Computed values

* Rb-Co-Ga compound Rb2Co3Ga13 in Pmma: r²SCAN+rVV10, harmonic, at constant volume r2SCAN harmonic phonon heat capacity at 298 K 427 J/(mol K)
* silver nickel iridium fluoride AgNiIrF6 in P-31c: r²SCAN+U phonon entropy at 50 K 30.6 J/(mol K), phonon entropy at 100 K 80.1 J/(mol K), phonon entropy at 200 K 170.1 J/(mol K), phonon entropy at 298 K 241.2 J/(mol K), phonon entropy at 600 K 383.4 J/(mol K), phonon entropy at 1000 K 495.0 J/(mol K)
* La-Rh-Cu compound La8Rh5Cu in I-4: r²SCAN, harmonic, at constant volume r2SCAN harmonic phonon heat capacity at 298 K 344 J/(mol K)
* Co-Rh compound Co4Rh in I4/m: PBEsol+DMFT coefficient of the T-linear term in the electronic heat capacity 65.65 mJ/(mol K²)
* TaBe2 in Fd-3m: r2SCAN E_hull 31 meV/atom, atomization energy per atom 5.40 eV atom⁻¹, N(EF) 0.41 per eV per atom, bare Sommerfeld coefficient 2.91 mJ/(mol K²), ρ_calc 9.59 g/cm^3, ΔEf with SOC -0.222 eV atom⁻¹; vs expt.: density 9.577 g/cm³ (X-ray density)
* Mg4MnAu5 in P4/mmm: r2SCAN E_hull 8 meV/atom, atomization energy per atom 3.27 eV atom⁻¹, N(EF) 0.29 per eV per atom, bare Sommerfeld coefficient 6.9 mJ/(mol K²), ρ_calc 10.91 g/cm^3, ΔEf with SOC -0.559 eV atom⁻¹
* S in P3221: r²SCAN+rVV10 phonon entropy at 50 K 4.9 J/(mol K), phonon entropy at 100 K 11.9 J/(mol K), phonon entropy at 200 K 22.9 J/(mol K), phonon entropy at 298 K 31.1 J/(mol K), phonon entropy at 600 K 47.3 J/(mol K), phonon entropy at 1000 K 59.7 J/(mol K); vs expt.: S (orthorhombic, Fddd): standard entropy 31.88 J/(mol K) (298 K)
* Hf3Ir2Zn in Cmmm: r2SCAN E_hull 77 meV/atom, atomization energy per atom 6.54 eV atom⁻¹, N(EF) 0.62 per eV per atom, bare Sommerfeld coefficient 8.76 mJ/(mol K²), ρ_calc 15.6 g/cm^3, ΔEf with SOC -0.746 eV atom⁻¹
* vanadium iron antimonide VFeSb in P63/mmc, (11-20) surface plane, thickness t = 4.3 Å: PBEsol+DMFT coefficient of the T-linear term in the electronic heat capacity 30.33 mJ/(mol K²)
* Sc-Ag-Zn compound ScAgZn4 in P6/mmm: r2SCAN E_hull 23 meV/atom, atomization energy per atom 2.37 eV atom⁻¹, N(EF) 0.40 per eV per atom, bare Sommerfeld coefficient 5.58 mJ/(mol K²), ρ_calc 7.15 g/cm^3
* RuCo2Al, (110) film, about 8 Å thick: PBEsol+DMFT coefficient of the T-linear term in the electronic heat capacity 83.76 mJ/(mol K²)
* rubidium chloride RbCl in R3m: PET-OMAD-S (machine-learned potential) entropy S at T = 298.15 K 96.22 J/(mol K); vs expt.: RbCl (Fm-3m): standard entropy 95.9 J/(mol K) (298 K)
* BiMn6O8(PO4) in F-43m: r²SCAN+U E_hull 27 meV/atom, N(EF) 0.24 per eV per atom, bare Sommerfeld coefficient 11.4 mJ/(mol K²), ρ_calc 5.53 g/cm^3, ΔEf with SOC -2.046 eV atom⁻¹
* TmPdZn in P-62m: r2SCAN E_hull 15 meV/atom, N(EF) 0.66 per eV per atom, bare Sommerfeld coefficient 4.65 mJ/(mol K²), ρ_calc 10.07 g/cm^3
* Zr-Cu-Zn compound ZrCuZn11 in C2/m: r2SCAN E_hull 0.0 meV/atom, atomization energy per atom 2.16 eV atom⁻¹, N(EF) 0.19 per eV per atom, bare Sommerfeld coefficient 5.7 mJ/(mol K²), ρ_calc 7.80 g/cm^3
* ZrTe3 in P21/m: r²SCAN+rVV10 heat capacity at 50 K and constant volume 46.4 J/(mol K), heat capacity at 100 K and constant volume 78.0 J/(mol K), heat capacity at 200 K and constant volume 93.2 J/(mol K), heat capacity at 298 K and constant volume 96.8 J/(mol K), heat capacity at 600 K and constant volume 99.2 J/(mol K), heat capacity at 1000 K and constant volume 99.6 J/(mol K)